{"compound": "TiNbGa₆", "space_group": "P4/mmm, tetragonal", "method": "DFT (r2SCAN)", "formation energy relative to the convex hull [meV atom⁻¹]": 0.0, "atomisation energy per atom [eV/atom]": 3.90, "DOS at the Fermi level [per eV per atom]": 0.20, "bare Sommerfeld coefficient [mJ/(mol K²)]": 3.84, "ρ_calc [g/cm^3]": 7.46}
{"compound": "BaPt₄In₆", "space_group": "P-6m2, hexagonal", "method": "DFT (r2SCAN)", "formation energy relative to the convex hull [meV atom⁻¹]": 0.0, "atomisation energy per atom [eV/atom]": 4.26, "DOS at the Fermi level [per eV per atom]": 0.34, "bare Sommerfeld coefficient [mJ/(mol K²)]": 8.9, "ρ_calc [g/cm^3]": 11.27, "formation energy with SOC [eV/atom]": -0.680}
{"compound": "V4Mo2Al3", "space_group": "C2/m", "method": "DFT (r2SCAN)", "formation energy relative to the convex hull [meV atom⁻¹]": 88, "atomisation energy per atom [eV/atom]": 4.73, "DOS at the Fermi level [per eV per atom]": 0.76, "bare Sommerfeld coefficient [mJ/(mol K²)]": 16.11, "ρ_calc [g/cm^3]": 6.06}
{"compound": "LaZr3", "space_group": "P4/mmm", "method": "DFT (r2SCAN)", "formation energy relative to the convex hull [meV atom⁻¹]": 132, "atomisation energy per atom [eV/atom]": 5.12, "DOS at the Fermi level [per eV per atom]": 1.29, "bare Sommerfeld coefficient [mJ/(mol K²)]": 12.16, "ρ_calc [g/cm^3]": 6.54}
{"compound": "Mg₈PdZn₃", "space_group": "P2, monoclinic", "method": "DFT (r2SCAN)", "formation energy relative to the convex hull [meV atom⁻¹]": 0.0, "atomisation energy per atom [eV/atom]": 2.06, "DOS at the Fermi level [per eV per atom]": 0.34, "bare Sommerfeld coefficient [mJ/(mol K²)]": 9.6, "ρ_calc [g/cm^3]": 3.59}
{"compound": "Mg₃PdIn₂", "space_group": "Cmmm, orthorhombic", "method": "DFT (r2SCAN)", "formation energy relative to the convex hull [meV atom⁻¹]": 38, "atomisation energy per atom [eV/atom]": 2.66, "DOS at the Fermi level [per eV per atom]": 0.29, "bare Sommerfeld coefficient [mJ/(mol K²)]": 4.14, "ρ_calc [g/cm^3]": 5.62}
{"compound": "Zr₂Ti₃In₃", "space_group": "Immm, orthorhombic", "method": "DFT (r2SCAN)", "formation energy relative to the convex hull [meV atom⁻¹]": 52, "atomisation energy per atom [eV/atom]": 4.34, "DOS at the Fermi level [per eV per atom]": 0.58, "bare Sommerfeld coefficient [mJ/(mol K²)]": 10.88, "ρ_calc [g/cm^3]": 6.83}
{"compound": "Ba₂Sr", "space_group": "P-3m1, trigonal", "method": "DFT (r2SCAN)", "formation energy relative to the convex hull [meV atom⁻¹]": 3, "atomisation energy per atom [eV/atom]": 1.97, "DOS at the Fermi level [per eV per atom]": 0.87, "bare Sommerfeld coefficient [mJ/(mol K²)]": 6.18, "ρ_calc [g/cm^3]": 3.19}
{"compound": "Sc₃PdPt₂In₃", "space_group": "P-62m, hexagonal", "method": "DFT (r2SCAN)", "formation energy relative to the convex hull [meV atom⁻¹]": 0.0, "atomisation energy per atom [eV/atom]": 4.84, "DOS at the Fermi level [per eV per atom]": 0.64, "bare Sommerfeld coefficient [mJ/(mol K²)]": 13.50, "ρ_calc [g/cm^3]": 9.34, "formation energy with SOC [eV/atom]": -0.981}
{"compound": "Ag₂AuGa", "space_group": "P4/mmm, tetragonal", "method": "DFT (r2SCAN)", "formation energy relative to the convex hull [meV atom⁻¹]": 73, "atomisation energy per atom [eV/atom]": 3.04, "DOS at the Fermi level [per eV per atom]": 0.30, "bare Sommerfeld coefficient [mJ/(mol K²)]": 2.80, "ρ_calc [g/cm^3]": 11.78, "formation energy with SOC [eV/atom]": -0.044}
{"compound": "Ti₄Ni₄Ge₇", "space_group": "I4/mmm, tetragonal", "method": "DFT (r2SCAN)", "formation energy relative to the convex hull [meV atom⁻¹]": 83, "atomisation energy per atom [eV/atom]": 4.82, "DOS at the Fermi level [per eV per atom]": 0.54, "bare Sommerfeld coefficient [mJ/(mol K²)]": 18.9, "ρ_calc [g/cm^3]": 7.41}
{"compound": "NbPt₄Be₃", "space_group": "P4/mmm, tetragonal", "method": "DFT (r2SCAN)", "formation energy relative to the convex hull [meV atom⁻¹]": 0.0, "atomisation energy per atom [eV/atom]": 5.86, "DOS at the Fermi level [per eV per atom]": 0.26, "bare Sommerfeld coefficient [mJ/(mol K²)]": 4.88, "ρ_calc [g/cm^3]": 14.96, "formation energy with SOC [eV/atom]": -0.769}
{"compound": "BaCaLa2Se4", "space_group": "P2/m", "method": "r²SCAN+rVV10", "formation energy relative to the convex hull [meV atom⁻¹]": 72, "atomisation energy per atom [eV/atom]": 5.21, "DOS at the Fermi level [per eV per atom]": 0.44, "bare Sommerfeld coefficient [mJ/(mol K²)]": 8.32, "ρ_calc [g/cm^3]": 5.46}
{"compound": "ScHfZr₂N₄", "space_group": "P2/m, monoclinic", "method": "DFT (r2SCAN)", "formation energy relative to the convex hull [meV atom⁻¹]": 17, "atomisation energy per atom [eV/atom]": 7.14, "DOS at the Fermi level [per eV per atom]": 0.28, "bare Sommerfeld coefficient [mJ/(mol K²)]": 5.20, "ρ_calc [g/cm^3]": 8.16, "formation energy with SOC [eV/atom]": -2.020}
{"compound": "AgAu5Sb", "space_group": "P4/mmm", "method": "DFT (r2SCAN)", "formation energy relative to the convex hull [meV atom⁻¹]": 80, "atomisation energy per atom [eV/atom]": 3.19, "DOS at the Fermi level [per eV per atom]": 0.39, "bare Sommerfeld coefficient [mJ/(mol K²)]": 6.44, "ρ_calc [g/cm^3]": 14.67, "formation energy with SOC [eV/atom]": 0.038}
{"compound": "YPt₂Ga₂", "space_group": "I4/mmm, tetragonal", "method": "DFT (r2SCAN)", "formation energy relative to the convex hull [meV atom⁻¹]": 55, "atomisation energy per atom [eV/atom]": 5.23, "DOS at the Fermi level [per eV per atom]": 0.50, "bare Sommerfeld coefficient [mJ/(mol K²)]": 5.85, "ρ_calc [g/cm^3]": 11.05, "formation energy with SOC [eV/atom]": -0.981}
{"compound": "ScTiZn₂", "space_group": "P4/mmm, tetragonal", "method": "DFT (r2SCAN)", "formation energy relative to the convex hull [meV atom⁻¹]": 32, "atomisation energy per atom [eV/atom]": 3.22, "DOS at the Fermi level [per eV per atom]": 0.40, "bare Sommerfeld coefficient [mJ/(mol K²)]": 3.80, "ρ_calc [g/cm^3]": 5.48}
{"compound": "Ti₆SiSb₂", "space_group": "P-62m, hexagonal", "method": "DFT (r2SCAN)", "formation energy relative to the convex hull [meV atom⁻¹]": 0.0, "atomisation energy per atom [eV/atom]": 4.85, "DOS at the Fermi level [per eV per atom]": 0.41, "bare Sommerfeld coefficient [mJ/(mol K²)]": 8.73, "ρ_calc [g/cm^3]": 5.80, "formation energy with SOC [eV/atom]": -0.644}
{"compound": "TaRhIr", "space_group": "P63/mmc", "method": "DFT (r2SCAN)", "formation energy relative to the convex hull [meV atom⁻¹]": 82, "atomisation energy per atom [eV/atom]": 7.44, "DOS at the Fermi level [per eV per atom]": 0.65, "bare Sommerfeld coefficient [mJ/(mol K²)]": 4.59, "ρ_calc [g/cm^3]": 17.36, "formation energy with SOC [eV/atom]": -0.601}
{"compound": "Sr5Al", "space_group": "P4/mmm", "method": "DFT (r2SCAN)", "formation energy relative to the convex hull [meV atom⁻¹]": 36, "atomisation energy per atom [eV/atom]": 2.15, "DOS at the Fermi level [per eV per atom]": 0.33, "bare Sommerfeld coefficient [mJ/(mol K²)]": 4.68, "ρ_calc [g/cm^3]": 2.73}
{"compound": "ZnV2Te4", "space_group": "I41/amd", "method": "r²SCAN+rVV10", "formation energy relative to the convex hull [meV atom⁻¹]": 59, "atomisation energy per atom [eV/atom]": 3.59, "DOS at the Fermi level [per eV per atom]": 0.16, "bare Sommerfeld coefficient [mJ/(mol K²)]": 2.59, "ρ_calc [g/cm^3]": 6.13, "formation energy with SOC [eV/atom]": -0.504}
{"compound": "Sr₂CaCu₉", "space_group": "R-3m, rhombohedral", "method": "DFT (r2SCAN)", "formation energy relative to the convex hull [meV atom⁻¹]": 81, "atomisation energy per atom [eV/atom]": 3.40, "DOS at the Fermi level [per eV per atom]": 0.46, "bare Sommerfeld coefficient [mJ/(mol K²)]": 13.0, "ρ_calc [g/cm^3]": 6.48}
{"compound": "CuSnO(AsO4)", "space_group": "C2/c", "method": "DFT (r2SCAN)", "formation energy relative to the convex hull [meV atom⁻¹]": 92, "atomisation energy per atom [eV/atom]": 4.32, "DOS at the Fermi level [per eV per atom]": 0.11, "bare Sommerfeld coefficient [mJ/(mol K²)]": 2.00, "ρ_calc [g/cm^3]": 5.30, "formation energy with SOC [eV/atom]": -1.290}
{"compound": "CaMgAg₆", "space_group": "Pmm2, orthorhombic", "method": "DFT (r2SCAN)", "formation energy relative to the convex hull [meV atom⁻¹]": 39, "atomisation energy per atom [eV/atom]": 2.77, "DOS at the Fermi level [per eV per atom]": 0.31, "bare Sommerfeld coefficient [mJ/(mol K²)]": 5.84, "ρ_calc [g/cm^3]": 7.81}